| compound | space group | theory | result |
|---|---|---|---|
| trigonal Ca<sub>2</sub>AsI | P3m1 | PET-OMat-S+D3(BJ) (machine-learned potential) | unit cell volume (Z = 1) 133.0 Å³ |
| cubic mercury telluride | F-43m | SCAN | unit cell volume 273.3 Å³; number of atoms in the cell 8 |
| rhombohedral Cm<sub>2</sub>TeI<sub>2</sub> | R-3m | r2SCAN+rVV10 | volume of the conventional unit cell (hexagonal axes) 527.2 Å³; number of atoms in the cell 15; volume per atom 35.15 Å³ |
| orthorhombic LiAlSiS<sub>4</sub> | C222<sub>1</sub> | r2SCAN+rVV10 | unit cell volume 588.8 Å³; number of atoms in the cell 28; volume per atom 21.03 Å³ |
| tetragonal Ru<sub>2</sub>Pd<sub>4</sub>NiPtGe<sub>4</sub> | I-42m | SevenNet-l3i5 (machine-learned potential) | conventional cell volume 368.6 Å³; number of formula units Z 2; volume per atom 15.36 Å³ |
| orthorhombic LaAgPdAu | Pmmm | vdW-DF3-opt1 | conventional cell volume (4 atoms) 82.70 Å³ |
| CaB4O7 | P21/c | BEEF-vdW | unit-cell volume (Z = 8) 990.7 Å³ |
| rhombohedral La<sub>2</sub>ZnAl<sub>3</sub> | R-3m | SCAN+rVV10 | cell volume V (hexagonal axes) 388.5 Å³; number of formula units Z 3 |
| tetragonal TaNb<sub>2</sub>W<sub>3</sub> | P4/mmm | OFR2 | conventional cell volume 99.52 Å³; number of atoms in the cell 6 |
| orthorhombic Fe<sub>4</sub>OTe<sub>5</sub> | Pmc2<sub>1</sub> | DFT-r2SCAN | unit cell volume 588.4 Å³; number of formula units Z 2 |
| orthorhombic Ca<sub>3</sub>C<sub>3</sub>Br<sub>2</sub> | Cmcm | DFT-r2SCAN | conventional cell volume (32 atoms) 637.8 Å³ |
| trigonal YSc<sub>2</sub>S<sub>3</sub> | P-3m1 | TM | volume of the unit cell (Z = 1) 111.6 Å³; volume per atom 18.60 Å³ |
| tetragonal Tc<sub>3</sub>FeAl<sub>8</sub> | P4/mmm | DFT-r2SCAN | conventional cell volume (12 atoms) 167.9 Å³ |
| monoclinic Al<sub>4</sub>Ga<sub>2</sub>PAs<sub>2</sub>Sb<sub>3</sub> | Pm | DFT-PBE | unit cell volume (Z = 1) 314.7 Å³; volume per atom 26.23 Å³ |
| PuCu6Al6 | Immm | DFT-r2SCAN | cell volume (Z = 2) 373.6 Å³; volume per atom 14.37 Å³ |
| LiGaH4 | I41 | DFT-r2SCAN | unit-cell volume (Z = 4) 263.8 Å³ |
| cubic BaSrZnWO<sub>6</sub> | F-43m | DFT-r2SCAN | unit cell volume 520.0 Å³; number of formula units Z 4 |
| rhombohedral Cd<sub>3</sub>BeS<sub>2</sub>Te<sub>2</sub> | R3m | PET-OMAD-S (machine-learned potential) | cell volume V (hexagonal axes) 628.0 Å³; number of formula units Z 3 |
| Al5InGa2Te3Se5 | Pm | MACE-MPA-0+D3(BJ) (machine-learned potential) | cell volume 438.7 Å³; number of atoms in the cell 16 |
| ScAgHg2 | Fm-3m | DFT-PBEsol | unit cell volume (16 atoms) 308.0 Å³ |
| CNI | R3m | HSE06+D3 | volume of the conventional unit cell (hexagonal axes, 9 atoms) 226.2 Å³ |
| MgBeCd2Te4 | P3m1 | AM05 | unit cell volume (8 atoms) 251.3 Å³ |
| orthorhombic Co<sub>3</sub>V<sub>2</sub>O<sub>8</sub> (cobalt orthovanadate) | Cmce | r2SCAN+U | volume of the conventional unit cell 575.1 Å³; number of formula units Z 4 |
| trigonal W<sub>2</sub>TiSi<sub>2</sub>C<sub>5</sub> | P3m1 | SCAN+rVV10 | conventional cell volume 118.2 Å³; number of atoms in the cell 10 |